DFT results

At the DFT (PBEsol) level, CsCl-type CsI [Pm-3m, No. 221] shows a unit cell volume of 91.32 Å³, a number of formula units Z of 1 and a volume per atom of 45.66 Å³. At the SevenNet-l3i5 (machine-learned potential) level, hexagonal Mg6ZnGa2 [P-62m, No. 189] shows a conventional cell volume (Z = 1) of 180.2 Å³. According to PET-OMAD-S (machine-learned potential), monoclinic SnPtS2Se2 [C2, No. 5] has a unit-cell volume (Z = 2) of 278.4 Å³. At the DFT (PBEsol) level, VRuCo2 [P4/mmm] shows a unit cell volume (4 atoms) of 45.57 Å³. At the r2SCAN+U level, rhombohedral LiMoO2 [R-3m, No. 166] shows a unit-cell volume (hexagonal axes, Z = 3) of 121.6 Å³ and a volume per atom of 10.13 Å³. At the r2SCAN+rVV10 level, KBiCuBr5 [C2/c] shows a volume of the conventional unit cell of 1041 Å³ and a number of formula units Z of 4. According to PET-OMat-S (machine-learned potential), orthorhombic Ru4IrPtNi2Al8 [Fmm2, No. 42] has a cell volume V of 853.8 Å³ and a number of formula units Z of 4. At the r2SCAN meta-GGA level, ZrTi4NbN6 [P3m1] shows a unit cell volume of 121.4 Å³, a number of atoms in the cell of 12 and a volume per atom of 10.11 Å³.